Computed values

PBEsol run on TaSbO5 (space group Pm) finished: unit cell volume = 96.61 Å³, number of formula units Z = 1
SevenNet-l3i5 (machine-learned potential) run on SrCO3 (space group Ama2, orthorhombic) finished: volume of the conventional unit cell (Z = 4) = 298.0 Å³
BEEF-vdW run on D022 Ni3Ta (space group I4/mmm, tetragonal) finished: conventional cell volume = 100.0 Å³, number of atoms in the cell = 8
WC run on TaHfB2 (space group P4/mmm, tetragonal) finished: conventional cell volume (Z = 1) = 51.05 Å³, volume per atom = 12.76 Å³
r²SCAN run on Y2CaCF4 (space group R3m, rhombohedral) finished: unit-cell volume (hexagonal axes, Z = 3) = 372.0 Å³
r2SCAN+rVV10 run on Cs3Ce2AgS6 (space group C2/m) finished: unit cell volume (Z = 2) = 698.6 Å³, volume per atom = 29.11 Å³
HSE06 run on VScN2 (space group R-3m, rhombohedral) finished: unit-cell volume (hexagonal axes) = 115.1 Å³, number of atoms in the cell = 12, volume per atom = 9.593 Å³
r²SCAN run on Zr2YH3 (space group P4/nmm, tetragonal) finished: cell volume V = 168.5 Å³, number of formula units Z = 2